First-principles data

[r2SCAN+rVV10] rock-salt zinc monoselenide (remark: doubtful: it includes the strain energy of another functional's geometry): relative energy vs. the sphalerite-type polymorph = 288.2 meV/atom